We ran r²SCAN on Ga5 Ru1 Sc6 in Cmmm and found that its colour CIELAB (L*) is 79, its colour CIELAB (a*) is 2, its colour CIELAB (b*) is 1 and its colour CIELAB (C*) is 2. When Au1 Pd1 Sb1 in I4mm is calculated with r²SCAN, the width of hyperbolic range is 0.00 eV and the mean interband ε2 from 800 to 2500 nm is 27. When ordered HfPtCuIn0.5Al0.5 in P-4m2 is calculated with r²SCAN, the elastic constant (C11) is 246 GPa, the elastic constant (C12) is 103 GPa, the elastic constant (C13) is 156 GPa, the elastic constant (C33) is 193 GPa, the elastic constant (C44) is 68.5 GPa and the elastic constant (C66) is 16.9 GPa. We ran r²SCAN on Ge2 In3 Mg3 Rh1 in P-62m and found that its unscreened plasma energy of free electrons is 4.95 eV, its least unscreened plasma energy over polarisations is 4.10 eV, its lowest plasmon is 13.67 eV, its plasmonic quality −ε1/ε2 at 633 nm is 0.02, its sunlight absorbed by an opaque piece is 40 % and its daylight through a 10 nm film is 16 %. We ran HSE on Sn substituting for Ga complexed with Zn substituting for Ga in zinc-blende gallium arsenide and found that its binding energy (positive if they attract) (Sn_Ga(+1) + Zn_Ga(-1) → Sn_Ga–Zn_Ga(0)) is 0.29 eV. We ran r²SCAN+U on Cs2 Li1 Mn1 O4 in Cmc21 and found that its Neel temperature is 1.2 K, its mean field temperature is 1.8 K, its Curie Weiss temperature is -0.50 K, its magnon bandwidth is 0.63 meV, its fastest magnon speed is 0.31 km/s and its slowest magnon speed is 0.09 km/s. When a neutral O-site vacancy (site 2 of 2) in Bi1 Mg2 O6 Y1 in R3 (supercell size: 40 atoms, reference: pure elements) is calculated with optB86b-vdW (remark: doubtful: it includes the strain energy of another functional's geometry), the formation energy is 3.26 eV. We ran r²SCAN+rVV10 on Ruddlesden-Popper Ba4Zr3S10 in I4/mmm and found that its formation energy is -2.19 eV per atom.